Compound	Space group	Functional	Bulk elastic modulus [GPa]
zinc tin phosphide (ZnSnP14)	Pnma	DFT (r2SCAN)	30